Computed values

Formula & Space group & System & Theory & Result \\
\hline
BaCu2S3 & Immm & - & DFT (r2SCAN) & formation energy relative to the convex hull 54 meV atom⁻¹; cohesive energy per atom 4.07 eV atom⁻¹; density of states at the Fermi energy 0.49 per eV per atom; bare electronic specific heat coefficient γ 6.84 mJ/(mol K²); mass density 4.93 g/cm^3 \\
trigonal Ba$_{2}$CuO$_{2}$Se$_{2}$Zn & P3m1 & - & DFT (r2SCAN) & formation energy relative to the convex hull 95 meV atom⁻¹; cohesive energy per atom 4.26 eV atom⁻¹; density of states at the Fermi energy 0.38 per eV per atom; bare electronic specific heat coefficient γ 7.20 mJ/(mol K²); mass density 5.45 g/cm^3 \\
trigonal PtSSe$_{3}$V & P3m1 & in the unit cell of TaPtSSe$_{3}$ & PBEsol+DMFT & Sommerfeld parameter γ 44.388 mJ/(mol K²) \\
hexagonal CGeMnZr & P$\bar{6}$m2 & - & PBEsol+DMFT & Sommerfeld parameter γ 24.668 mJ/(mol K²) \\
Mg5Ag & Cm & - & DFT (r2SCAN) & formation energy relative to the convex hull 39 meV atom⁻¹; cohesive energy per atom 1.96 eV atom⁻¹; density of states at the Fermi energy 0.30 per eV per atom; bare electronic specific heat coefficient γ 4.20 mJ/(mol K²); mass density 3.04 g/cm^3 \\
tetragonal SbTaTi & I4/mmm & - & PBEsol+DMFT & Sommerfeld parameter γ 5.007 mJ/(mol K²) \\
rhombohedral O$_{6}$ScY$_{3}$ & R$\bar{3}$ & - & DFT (r2SCAN) & equilibrium volume at 300 K 14.24 A^3/atom; density at 300 K 4.76 g/cm^3; static bulk modulus B$_{0}$ 155 GPa; bulk modulus of elasticity at 0 K 152 GPa; bulk modulus of elasticity at 300 K 150 GPa; constant-pressure heat capacity at 300 K 201 J/(mol K) \\
tetragonal Ba$_{2}$CaPt$_{4}$Sn$_{3}$ & P$\bar{4}$m2 & - & DFT (r2SCAN) & formation energy relative to the convex hull 69 meV atom⁻¹; cohesive energy per atom 4.75 eV atom⁻¹; density of states at the Fermi energy 0.61 per eV per atom; bare electronic specific heat coefficient γ 14.4 mJ/(mol K²); mass density 9.66 g/cm^3; DFT+SOC formation energy -0.849 eV atom⁻¹ \\